* Sr5Ag2Au (#140): DFT (r2SCAN) (remark: metallic, and in good metals electrons carry most of the heat) B/G 2.54, longitudinal speed of sound 2.83 km s⁻¹, transverse sound velocity 1.44 km s⁻¹, average speed of sound 1.61 km s⁻¹, Debye temperature θ_D 147 K, minimum phonon thermal conductivity 0.30 W m⁻¹ K⁻¹
* Fe3CrV4O16 (#5): r²SCAN+U B/G 2.71, longitudinal speed of sound 7.59 km s⁻¹, transverse sound velocity 3.78 km s⁻¹, average speed of sound 4.24 km s⁻¹, Debye temperature θ_D 551 K, minimum phonon thermal conductivity 1.6 W m⁻¹ K⁻¹